Simulation summary

| Formula | Space group | Theory | CV at 50 K [J/(mol K)] | CV at 100 K [J/(mol K)] | CV at 200 K [J/(mol K)] | CV at 298 K [J/(mol K)] | CV at 600 K [J/(mol K)] | CV at 1000 K [J/(mol K)] |
|---|---|---|---|---|---|---|---|---|
| AgAlSiSe4 | I-4 | r2SCAN+rVV10 | 58.8 | 103.6 | 143.5 | 158.2 | 170.1 | 172.9 |
| Rb2Co(H2P2O7)2·2H2O | P-1 | r2SCAN+U | 105 | 205 | 335 | 428 | 586 | 670 |
| 3R-calcium digermanide (CaGe2) | - | r²SCAN | 20.1 | 47.7 | 66.0 | 70.5 | 73.8 | 74.4 |
| Ca6Bi2AsP | P21/c | r2SCAN+rVV10 | 97 | 173 | 224 | 237 | 246 | 248 |